When the (10-10) surface of La3Ga5SnO14 [P321] (ending in O over GaO, from the bulk band edges) is calculated with HSE06, the surface ionization energy is 7.74 eV.

We ran r²SCAN on intermetallic Y2Cu3Ga [No. 44] and found that its field gradient Vzz (Ga) is 8.84 ×10²¹ V/m², its field gradient's asymmetry (Ga) is 0.27, its quadrupole coupling size (Ga) is 36.6 MHz and its highest NQR line (Ga) is 18.5 MHz.

We ran HSE06 on a neutral missing Al atom (site 1 of 3) in Sr2Zn3Al4Si (strontium zinc aluminum silicide) [No. 115] (pure-element reservoirs, 30-atom supercell) (remark: doubtful: it includes the strain energy of another functional's geometry) and found that its formation energy is 1.69 eV.

When intermetallic Ca3Rh7Ga2 [No. 166] is calculated with r²SCAN, the formation energy is -0.58 eV per atom.

When Sr2Cr2O7 (strontium chromium oxide) [No. 12] is calculated with r2SCAN+U, the gap slope with pressure is 4.1 meV/GPa, the calculated gap slope with log volume is -0.26 eV, the calculated least direct gap slope with log volume is -0.31 eV, the log moment slope with log volume is 0.32 and the hydrostatic bulk modulus is 63.1 GPa.

When Y2CuAu4Al3 [P-4m2] is calculated with r²SCAN, the states at Fermi level with spin-orbit coupling is 0.55 per eV per atom.

We ran r2SCAN+rVV10 on C4H6N2O4 [No. 2] and found that its formation energy is -0.63 eV per atom.

When intermetallic Y2Ag4Al3 [No. 69] is calculated with r²SCAN (remark: elastically unstable), the elastic constant (C11) is 171 GPa, the elastic constant (C12) is 53.8 GPa, the elastic constant (C13) is 41.9 GPa, the elastic constant (C22) is 169 GPa, the elastic constant (C23) is 58.3 GPa and the elastic constant (C33) is 181 GPa.